r2SCAN+rVV10 predicts that a (10-110)-oriented surface of rhombohedral PbSb$_{2}$Te$_{4}$ (R-3m, No. 166) (outermost layer Te, subsurface Sb, from the bulk band edges) has a surface ionization energy of 4.5 eV.

r²SCAN gives a (11-20)-oriented surface of rhombohedral MgSnF$_{6}$ (R-3, No. 148) (outermost layer half a plane of F, subsurface half a plane of F and F, from the bulk band edges) a surface ionization energy of 11.5 eV.

r²SCAN gives a (10-11)-oriented surface of rhombohedral CaHf$_{3}$O$_{7}$ (R-3m, No. 166) a surface ionization energy of 6.3 eV.

HSE06 predicts that the (100) surface of Sr2SnSbAs (P21/m) (ending in SnSb over Sr, from the bulk band edges) has a surface ionization energy of 4.1 eV.

HSE06 predicts that a (111)-oriented surface of cubic Rb$_{2}$B$_{12}$H$_{12}$ (Fm-3, No. 202) (outermost layer 3 H, subsurface Rb, from the bulk band edges) has a surface ionization energy of 7.5 eV.

r²SCAN predicts that the (010) surface of ZrTiO4 (P2/c) (ending in 2 O over Zr, from the bulk band edges) has a surface ionization energy of 8.2 eV.

HSE06 predicts that a (100)-oriented surface of monoclinic Na$_{3}$Al(HPO$_{4}$)(PO$_{4}$)(OH) (C2/m, No. 12) (outermost layer half a plane of Na, subsurface 2 O, from the bulk band edges) has a surface ionization energy of 7.1 eV.

r²SCAN gives a (110)-oriented surface of orthorhombic CuGaSeS (I2$_{1}$2$_{1}$2$_{1}$, No. 24) (outermost layer CuGaS$_{2}$, subsurface CuGaSe$_{2}$, from the bulk band edges) a surface ionization energy of 5.2 eV.

r²SCAN gives a (01-12)-oriented surface of rhombohedral BiAlF$_{6}$ (R-3, No. 148) (outermost layer F, subsurface 2 F, from the bulk band edges) a surface ionization energy of 8.9 eV.

HSE06 predicts that a (101)-oriented surface of tetragonal Cu$_{2}$InAlS$_{4}$ (I-4, No. 82) (outermost layer Cu, subsurface S and Cu, from the bulk band edges) has a surface ionization energy of 6.1 eV.

HSE06 predicts that the (10-10) surface plane of FePtSbO6 (P-31c, No. 163) (a half-occupied layer of Fe2O4 termination above PtSbO4, from the bulk band edges) has a surface ionization energy of 7.3 eV.

LDA gives a (11-20)-oriented surface of rhombohedral CuInS$_{2}$ (R3m, No. 160) (slab thickness = 9.7 Å) a surface ionization energy of 4.9 eV. In the lab, CuInS2 (I-42d) shows a surface ionisation energy of 5.05 eV.

r2SCAN+rVV10 predicts that the (100) surface of Se2O5 (P21/c) has a surface ionization energy of 8.5 eV.

HSE06 predicts that a (110)-oriented surface of orthorhombic Ba$_{4}$AgAuO$_{6}$ (Cmcm, No. 63) (outermost layer Ag, subsurface O and 2 Ba, from the bulk band edges) has a surface ionization energy of 3.9 eV.

HSE06 gives the (10-1) surface of Cu(IO3)2 (P21) (ending in O (out of IO) over O, I (out of IO) and IO, from the bulk band edges) a surface ionization energy of 8.0 eV.

HSE06 gives a (10-1)-oriented surface of monoclinic YAgSn$_{2}$S$_{4}$ (P2/m, No. 10) (outermost layer half a plane of AgSn, subsurface S, from the bulk band edges) a surface ionization energy of 5.0 eV.